First-principles data

Calculations on AuIn$_{3}$Ga$_{3}$Ge$_{2}$ (P$\bar{6}$2m) with DFT-r2SCAN yield a volume-normalized absorption cross section of a small nanosphere in water (400–700 nm) of 5.9 μm²/μm³ and a volume-normalized absorption cross section of a small nanosphere in water (700–1350 nm) of 1.7 μm²/μm³.
Calculations on CaAuZn$_{3}$ (Cmcm) with DFT-r2SCAN yield a volume-normalized absorption cross section of a small nanosphere in water (400–700 nm) of 22 μm²/μm³ and a volume-normalized absorption cross section of a small nanosphere in water (700–1350 nm) of 3.1 μm²/μm³.
Calculations on BaY(BO$_{3}$)$_{2}$ (R$\bar{3}$) with DFT-r2SCAN yield a volume-normalized absorption cross section of a small nanosphere in water (400–700 nm) of 1.6 μm²/μm³ and a volume-normalized absorption cross section of a small nanosphere in water (700–1350 nm) of 9.9 μm²/μm³.
With DFT-r2SCAN, we obtain for Y4ScRu5 (P4/mmm) a volume-normalized absorption cross section of a small nanosphere in water (400–700 nm) of 19 μm²/μm³ and a volume-normalized absorption cross section of a small nanosphere in water (700–1350 nm) of 8.7 μm²/μm³.
Calculations on Pd5SiSb (P4/mmm) with DFT-r2SCAN yield a volume-normalized absorption cross section of a small nanosphere in water (400–700 nm) of 18 μm²/μm³ and a volume-normalized absorption cross section of a small nanosphere in water (700–1350 nm) of 4.9 μm²/μm³.
With DFT-r2SCAN, we obtain for V6MoAl (Amm2) a volume-normalized absorption cross section of a small nanosphere in water (400–700 nm) of 10 μm²/μm³ and a volume-normalized absorption cross section of a small nanosphere in water (700–1350 nm) of 3.6 μm²/μm³.
With DFT-r2SCAN, we obtain for MgIrPdSn (F$\bar{4}$3m) a volume-normalized absorption cross section of a small nanosphere in water (400–700 nm) of 25 μm²/μm³ and a volume-normalized absorption cross section of a small nanosphere in water (700–1350 nm) of 6.7 μm²/μm³.
Calculations on AuSbS (P2$_{1}$3) with DFT-r2SCAN yield a volume-normalized absorption cross section of a small nanosphere in water (400–700 nm) of 18 μm²/μm³ and a volume-normalized absorption cross section of a small nanosphere in water (700–1350 nm) of 5.9 μm²/μm³.
With DFT-r2SCAN, we obtain for Ca$_{2}$AgAu$_{3}$Ga$_{4}$ (P$\bar{4}$m2) a volume-normalized absorption cross section of a small nanosphere in water (400–700 nm) of 26 μm²/μm³ and a volume-normalized absorption cross section of a small nanosphere in water (700–1350 nm) of 4.5 μm²/μm³.
With DFT-r2SCAN, we obtain for Zr$_{6}$PtBi$_{2}$ (P$\bar{6}$2m) a volume-normalized absorption cross section of a small nanosphere in water (400–700 nm) of 15 μm²/μm³ and a volume-normalized absorption cross section of a small nanosphere in water (700–1350 nm) of 4.3 μm²/μm³.
With DFT-r2SCAN, we obtain for CeY$_{3}$Ru$_{3}$ (R3m) a volume-normalized absorption cross section of a small nanosphere in water (400–700 nm) of 12 μm²/μm³ and a volume-normalized absorption cross section of a small nanosphere in water (700–1350 nm) of 4.4 μm²/μm³.
With DFT-r2SCAN, we obtain for Y$_{2}$In$_{3}$ (Cmce) a volume-normalized absorption cross section of a small nanosphere in water (400–700 nm) of 15 μm²/μm³ and a volume-normalized absorption cross section of a small nanosphere in water (700–1350 nm) of 5.8 μm²/μm³.